Within PBE, trigonal Mg$_2$SF$_2$ [P$\bar{3}$m1] is found to have a unit cell volume (5 atoms) of 67.60 Å³.
Within PBEsol, orthorhombic Hf$_3$TiC$_4$ [Cmmm] is found to have a cell volume of 186.8 Å³ and a number of formula units Z of 2.